Formula; Space group; Functional; Unit cell volume (6 atoms) [Å³]; Volume per atom [Å³]
FeCo5; P-1; r²SCAN; 66.66; 11.11